DFT results

MgAgGe22O47 (Pm, No. 6) by r²SCAN -> formation energy -1.73 eV/atom
PuRbGeTe3 (P21/m, No. 11) by r2SCAN+rVV10 -> electron density-of-states effective mass 2.6 mₑ, conduction band effective density of states Nc at 300 K 1.1e+20 per cm³, E(next same-spin CB) − E(lowest CB) 0.00 eV, spin splitting between the conduction band edges 0.01 eV, hole mass 2.2 mₑ, DOS effective mass m*_DOS (holes) 3.3 mₑ
InAuZr (P63mc, No. 186) by vdW-DF3-opt2 -> calculated band gap 0.00 eV
Si2CN4 (Aea2, No. 41), -3% biaxial strain parallel to (010) by r²SCAN -> effective mass of electrons 0.86 mₑ
HgAg2IBr3 (Cm, No. 8) by r2SCAN+rVV10 -> distance to the convex hull 21 meV/atom, E_coh per atom 2.27 eV/atom, density 6.59 g/cm³, formation energy E_f calculated with spin–orbit coupling (SOC) -0.408 eV/atom
PuAc2K3O6 (C2/m, No. 12) by r2SCAN+U -> volume 19.2 Å³ per atom
Nb2SbO6 (C2/c) by r²SCAN -> formation energy -2.45 eV/atom
GeTe0.062Se0.938 (Pnma, No. 62), random mixed crystal by r2SCAN+rVV10 -> formation energy -0.20 eV/atom
V3Sr4C3Cl4F4 (Cmcm, No. 63), wavelength: 555, thickness: 200 by r2SCAN, for the best-conducting or the mean polarisation (remark: above a zero of ε1 at 1.28 eV that is too damped to count) -> lowest plasmon energy (best-conducting or mean polarization) 16.51 eV
PmHO (R-3m, No. 166) by DD-r2SCANH (remark: 4f levels left out) -> calculated band gap 4.70 eV
Al2GaN3 (C2/m, No. 12) by CHGNet 0.3.0 (machine-learned potential) -> volume 8.9 Å³ per atom
La2Y3Pt2 (C2/m) by r²SCAN -> spin contribution to the total magnetic moment with SOC 1.20 μB per formula unit
Be2Cr (P63/mmc, No. 194) by r²SCAN (remark: With all its spins parallel, the crystal lies 369 meV per spin above this order in r2SCAN, which is far less than in the model. So its spins don't follow the model, and none of these values can be relied on; may be wrong, to judge by measurements) -> antiferromagnetic-to-paramagnetic transition temperature 3130 K, magnetic transition temperature from mean-field theory (MFT) 4460 K, Curie-Weiss temperature θCW -4000 K, magnon bandwidth 920 meV, maximum magnon velocity 250 km s⁻¹
amorphous Si51Li33B16 oxide by r2SCAN+rVV10 (remark: a learned potential made the glass) -> density 2.22 g/cm³
Zn2Cd2MgO5 (R3m, No. 160) by PBEsol -> elastic stiffness c33 217.4 GPa, elastic stiffness c44 20.69 GPa, polycrystalline Poisson's ratio ν (Hill average) 0.390, polycrystalline P-wave velocity 5.220 km s⁻¹, aggregate shear-wave velocity VS 2.221 km s⁻¹, θD from the mean sound velocity 314.8 K
VInSn4 (P4/mcc) by r²SCAN -> distance between the nearest vanadium and tin atoms 2.83 angstrom, nearest-neighbour In–In distance 2.92 angstrom
K2SiS4 (C2/m) by r2SCAN+rVV10 -> formation energy -1.12 eV/atom
Ga2InAs3 (Pmm2, No. 25) by HSE06 -> calculated widest gap in the density of states around EF 0.881 eV, calculated electronic gap between occupied and empty levels 0.881 eV
GaYCl (P-3m1, No. 164) by r2SCAN+rVV10 -> nearest-neighbour Ga–Ga distance 2.43 angstrom, distance between the nearest yttrium and chlorine atoms 2.81 angstrom
ordered GaSb0.125As0.875 (F-43m, No. 216), point defect Sb_Ga, atomic position 16e: 0.62, 0.62, 0.62 by DD-RSH-CAM (remark: further charges may be stable) -> zero-phonon line for hole capture in charge state +1 0.57 eV, Franck–Condon relaxation energy on hole trapping by the +1 charge state 0.19 eV, average vibrational quantum for hole capture by a center of charge +1 22 meV, S (Huang–Rhys, lower bound) for h⁺ capture at q = +1 8.7, classical barrier height Eb for nonradiative h⁺ capture at q = +1 0.18 eV, PL peak position for radiative hole capture by the +1 charge state 0.37 eV
Bi2Ca2Sr3O2 (P-4m2, No. 115) by vdW-DF-cx -> volume 26.6 Å³ per atom
TmPO4 (thulium(III) phosphate) (I41/amd, No. 141) by r²SCAN -> Pugh ratio (K/G) 2.16, longitudinal acoustic velocity 6.46 km s⁻¹, S-wave velocity VS 3.46 km s⁻¹, mean acoustic wave velocity 3.86 km s⁻¹, θ_Debye 510 K, minimum lattice contribution to the thermal conductivity 1.5 W m-1 K-1
SnSe2(0001)/BaTiSi3O9(0001) by r2SCAN+rVV10 with HSE06 band edges -> valence band step from BaTiSi3O9 to SnSe2 1.73 eV, conduction band step from BaTiSi3O9 to SnSe2 -2.07 eV
Ho2O2Se (P-3m1, No. 164) by r2SCAN shifted to the HSE06 gap (remark: 4f levels left out) -> direct absorption onset at α = 1 μm⁻¹ 4.13 eV, calculated offset of the absorption onset above the band gap 1.00 eV, direct absorption onset at α = 10 μm⁻¹ 4.88 eV, 589 nm absorption coefficient due to k-conserving transitions 0.00 per μm, η_max of an ideal 0.5 μm thick solar cell (direct transitions only) 0.1 %